Simulation summary

1. ZrSnSe4 [P21/m]: rVV10 conventional cell volume 322.3 Å³, number of formula units Z 2
2. monoclinic Y2Cr3Si4 [P21/c]: r²SCAN conventional cell volume (18 atoms) 302.8 Å³
3. tetragonal lanthanum copper oxysulfide (LaCuOS) [P4/nmm]: r²SCANh conventional cell volume (8 atoms) 135.2 Å³
4. Zr2Pb2CGe3 [Pmm2]: r²SCAN conventional cell volume 210.7 Å³, number of atoms in the cell 8, volume per atom 26.34 Å³
5. zinc aluminate spinel [Fd-3m]: revPBE conventional cell volume 556.1 Å³, number of atoms in the cell 56
6. trigonal CdSiBi2 [P3m1]: PET-MAD-S 1.6 (machine-learned potential) conventional cell volume (Z = 1) 138.4 Å³
7. rhombohedral CaMgAu2 [R-3m]: PET-OMAD-S (machine-learned potential) conventional cell volume (hexagonal axes, 12 atoms) 254.6 Å³
8. monoclinic KBaB5O9 [P21/c]: HSEsol conventional cell volume (64 atoms) 784.6 Å³
9. Cd2Zn5HgS2Te6 [Amm2]: GGA-PBEsol conventional cell volume 888.8 Å³, number of formula units Z 2
10. orthorhombic CsAuO [Cmcm]: N12 conventional cell volume 375.8 Å³, number of atoms in the cell 12
11. Al5As4Sb [Imm2]: PET-MAD-S 1.6 (machine-learned potential) conventional cell volume (20 atoms) 482.9 Å³
12. rhombohedral ScSb3Se6 [R3m]: rVV10 conventional cell volume (hexagonal axes) 821.3 Å³, number of atoms in the cell 30
13. tetragonal YCoC [P42/mmc]: GGA-PBEsol conventional cell volume 87.75 Å³, number of atoms in the cell 6, volume per atom 14.63 Å³
14. orthorhombic YRh3Si2 [Imma]: r²SCAN conventional cell volume 377.0 Å³, number of atoms in the cell 24, volume per atom 15.71 Å³
15. tetragonal BaSe2S [P-421m]: r²SCAN conventional cell volume (8 atoms) 225.4 Å³
16. HfNiAs2 [P63/mmc]: r²SCAN+rVV10 conventional cell volume (16 atoms) 266.2 Å³